DFT results

## Mn₄Co₃Ni (P4/mmm)
r2SCAN results
cell volume (8 atoms): 97.20 Å³

## IrAgCu2Al4 (Cmm2)
r2SCAN results
unit cell volume (Z = 2): 223.2 Å³
volume per atom: 13.95 Å³